DFT results

Task: estimate the r2SCAN+rVV10 result for Eu3US6 (europium uranium sulfide) [#148].
Answer: N(EF) 1.28 per eV per atom